Q: What does r²SCAN give for orthorhombic ordered Mg0.5Cd0.5Se0.25Te0.75 (Fmm2)?
A: The lattice constant a is 9.057 Å, the lattice constant b is 9.065 Å, the lattice constant c is 12.72 Å, the density is 4.678 g/cm³ and the mean distance to the nearest neighbour is 2.692 Å.

Q: What does r²SCAN give for NaPr3Ge4O13 (P-1) (remark: 4f levels left out)?
A: The computed band gap is 4.2 eV.

Task: estimate the r²SCAN result for a hole trapped by its own lattice distortion in tetragonal AlVO4 (I-4).
Answer: trapping energy 0.49 eV, level above valence band 0.96 eV and distortion energy 0.47 eV

Task: estimate the r2SCAN+rVV10 result for NaLiAg2Cl4 (Pmn21).
Answer: field gradient Vzz (Na) 0.53 ×10²¹ V/m², field gradient's asymmetry (Na) 0.00, quadrupole coupling size (Na) 1.33 MHz, highest NQR line (Na) 0.663 MHz, field gradient Vzz (Li) -0.063 ×10²¹ V/m² and field gradient's asymmetry (Li) 0.02

Task: estimate the r²SCAN result for Sc4RhGa12 (Im-3m).
Answer: electrons per atom (filled shells, Sc 3d) 2.0, band centre from the Fermi level (filled shells, Sc 3d) -2.12 eV, electrons per atom (filled shells, Rh 4d) 8.4, band centre from the Fermi level (filled shells, Rh 4d) -2.98 eV, electrons per atom (filled shells, Ga 4s) 1.1 and band centre from the Fermi level (filled shells, Ga 4s) -6.51 eV

Q: What does r2SCAN+rVV10 give for cubic LuRh2 (100) on an orthorhombic IrGe (001) substrate?
A: The work of separation is 3.40 J/m², the shortest distance across is 2.34 Å and the contact potential is -1.34 eV.

Task: estimate the r2SCAN with spin–orbit coupling result for MgTiNi2Sb2 (I-42d) (remark: The undoped crystal's own electrons and holes change the coefficient by 10 μV/K or more up to 10¹⁹ per cm³ at 600 K and up to 10²⁰ at 900 K, and the second set's often at heavier doping and lower temperature too. Those values hang on the gap, and on giving electrons and holes the same relaxation time. HSE06 gives these bands a gap of 0.54 eV).
Answer: undoped Seebeck coefficient (300 K) 60 μV/K, undoped Seebeck coefficient (600 K) 67 μV/K and undoped Seebeck coefficient (900 K) 83 μV/K

Q: What does r2SCAN with spin–orbit coupling give for mobile holes (h⁺) in double perovskite LiLa2SbO6?
A: The highest power factor over relaxation time (300 K) is 19 ×10¹⁰ W/(m K² s), the highest power factor over relaxation time (600 K) is 20 ×10¹⁰ W/(m K² s) and the highest power factor over relaxation time (900 K) is 19 ×10¹⁰ W/(m K² s).

Q: What does r2SCAN+rVV10 with HSE06 band edges give for Ta on Ti's site in RbTi2Br9 (P2/c)?
A: The transition level above valence band (+1/0) is 1.77 eV, the transition level below conduction band (+1/0) is 0.92 eV, the transition level above valence band (0/-1) is 2.55 eV and the transition level below conduction band (0/-1) is 0.14 eV.

Task: estimate the OFR2 result for tetragonal CdPd5As (P4/mmm).
Answer: computed band gap 0.0 eV

Q: What does r²SCAN give for Na3LiPu2S6 (C2/m)?
A: The electron mass (at 6° from a) is 5.6 m_e, the electron mass (along b) is 29 m_e and the electron mass (at 6° from the normal to the ab plane) is 44 m_e.

Q: What does PET-OMat-S+D3(BJ) (machine-learned potential) give for monoclinic ordered Cs0.25Rb0.25K0.5I (P2/m)?
A: The energy of formation is -1.8 eV per atom.